r2SCAN predicts that Pd5Cu2Sn in I4/mmm has a Drude plasma energy ħΩ_p of 3.88 eV, a v<sub>F</sub>,rms of 4.61 ×10⁵ m/s and a ρ<sub>0</sub> × λ of 16.2 ×10⁻¹⁶ Ω m².
r2SCAN predicts that the (001) Cs<sub>2</sub>NaCo(CN)<sub>6</sub> surface in P2<sub>1</sub>/c (terminated by N over a half layer of Cs and C) has an occupied surface-state energy referenced to the valence band top of 0.24 eV and a directionally averaged tensile surface stress of 0.0 N/m.
r2SCAN gives CrS<sub>2</sub> in Fd-3m a Drude plasma energy ħΩ_p of 2.26 eV, a v<sub>F</sub>,rms of 1.99 ×10⁵ m/s, a ρ<sub>0</sub> × λ of 21.7 ×10⁻¹⁶ Ω m² and a transport spin polarization of 44 %.
HISS+SOC predicts that the (110) TlCu<sub>3</sub>Se<sub>2</sub> surface in C2/m (11.1 Å film) (remark: doubtful: it includes the strain energy of another functional's geometry) has a specific surface energy of 0.29 J/m².